First-principles data

Formula & Symmetry & Theory & Remark & Result \\
\hline
Mg₂Cd₂ZnHgTe₆ & C2, #5 & LDA & - & cell volume V 760.1 Å³; number of formula units Z 2 \\
BiSiTe₃ & R3̄, #148 & r2SCAN+rVV10 & - & cell volume V (hexagonal axes) 1009 Å³; number of formula units Z 6 \\
Fe₃CoPd₃Ni₅ & Pmm2, #25 & MACE-MPA-0 (machine-learned potential) & - & cell volume V 149.9 Å³; number of atoms in the cell 12 \\
Ag₃Bi₂SbS₆ & P3̄m1, #164 & GGA-PBE & - & cell volume V (12 atoms) 266.2 Å³ \\
Sb₂Se₂S & P6₃mc, #186 & r2SCAN+rVV10 & - & cell volume V 263.0 Å³; number of formula units Z 2; volume per atom 26.30 Å³ \\
Li₄YMgP₃ & R3m, #160 & r2SCAN+rVV10 & - & cell volume V (hexagonal axes, Z = 3) 451.2 Å³; volume per atom 16.71 Å³ \\
IrSn₄ & P4/nbm, #125 & PET-MAD-S 1.6 (machine-learned potential) & - & cell volume V (10 atoms) 230.4 Å³; volume per atom 23.04 Å³ \\
Na2SnCl6 & P-31m & HSE & - & cell volume V (9 atoms) 232.9 Å³; volume per atom 25.88 Å³ \\
MgZnGe & P6₃/mmc, #194 & r²SCAN & - & cell volume V (6 atoms) 111.8 Å³ \\
RbTlGe₂Te₃ & C2, #5 & r2SCAN+rVV10 & - & cell volume V 538.7 Å³; number of formula units Z 2 \\
HgZn₂Te₃ & C2, #5 & Stillinger-Weber (force field) & doubtful & cell volume V (12 atoms) 339.2 Å³ \\
BaSrTe2O8 & R-3 & GGA-PBEsol & - & cell volume V (hexagonal axes) 602.9 Å³; number of formula units Z 3 \\
Pt4NiCu3 & P4/mmm & SevenNet-0 (machine-learned potential) & - & cell volume V (8 atoms) 111.2 Å³ \\
Li₂HgGeS₂Se₂ & Fmm2, #42 & CHGNet 0.3.0 (machine-learned potential) & - & cell volume V 774.7 Å³; number of formula units Z 4 \\
CaNiPt₂Al₂ & Cmmm, #65 & r²SCAN & - & cell volume V 199.1 Å³; number of atoms in the cell 12 \\
InScN2 & P3m1 & MACE-MPA-0 (machine-learned potential) & - & cell volume V 147.0 Å³; number of atoms in the cell 12 \\
Zr₄O₅N₂ & C2/c, #15 & r²SCAN & - & cell volume V 1056 Å³; number of formula units Z 8 \\
InAlSe3 & R3c & PET-OMAD-S (machine-learned potential) & - & cell volume V (hexagonal axes) 679.7 Å³; number of formula units Z 6 \\
La₂S₂HF & Pmmn, #59 & r²SCAN & - & cell volume V (12 atoms) 227.3 Å³ \\
Ti3N2H & C2/m & r²SCAN & - & cell volume V (Z = 4) 226.1 Å³ \\
MgTiN₂ & P6₃/mmc, #194 & GGA-PBEsol & - & cell volume V (8 atoms) 77.58 Å³; volume per atom 9.697 Å³ \\
Cd₂TeSe & I4̄2d, #122 & r2SCAN+rVV10 & - & cell volume V (16 atoms) 502.1 Å³ \\
InScAl₂N₄ & R3̄m, #166 & GGA-PBEsol & - & cell volume V (hexagonal axes, 24 atoms) 241.7 Å³ \\
marcasite-type RuSb2 & Pnnm & PET-OMAD-S (machine-learned potential) & - & cell volume V 126.0 Å³; number of atoms in the cell 6 \\